DFT results

With r2SCAN+SOC, we obtain for electrons in K3Rh(C2O4)2Cl2·4H2O [C2/m] (remark: The electrons are so heavy that they may hop rather than move in bands, which the calculation assumes) a highest power factor over relaxation time (300 K) of 5.8 ×10¹⁰ W/(m K² s), a highest power factor over relaxation time (600 K) of 5.2 ×10¹⁰ W/(m K² s) and a highest power factor over relaxation time (900 K) of 4.0 ×10¹⁰ W/(m K² s). Calculations on F3 O4 S1 Sb1 [#198] with r2SCAN+rVV10 yield a volume of 14 Å³/atom. Calculations on a Ge1−xSnx (x = 0.125)/Si heterostructure on Si0.375Ge0.625(110) with HSE06+SOC yield a hole barrier from the first layer into the second of 1.01 eV, a computed first layer's gap of 0.127 eV and a computed second layer's gap of 0.937 eV. With vdW-DF2, we obtain for Ir7 Ru1 [#225] (remark: doubtful) a density of states within about 0.2 eV of the Fermi level of 0.982 states/eV per atom. Calculations on beta-Nb2N [P-31m] with HSE06 yield a volume of 13 Å³/atom. With r2SCAN+rVV10, we obtain for C7H7ClCuNO [#14] an electrons per atom (filled shells, N 2p) of 3.2, a band centre from the valence band top (filled shells, N 2p) of -5.93 eV, an electrons per atom (filled shells, H 1s) of 0.6, a band centre from the valence band top (filled shells, H 1s) of -6.90 eV, an electrons per atom (filled shells, Cu 3d) of 9.8 and a band centre from the valence band top (filled shells, Cu 3d) of -0.94 eV. Calculations on a neutral Ag-on-Se antisite in Ba2Ag2SeTeF2 [P4mm] (32-atom cell) with r2SCAN (remark: doubtful) yield a net spin moment of the cell of 1 μB. Calculations on LiBa2Fe2N3 [C2/c] with r2SCAN yield a volume of 17 Å³/atom.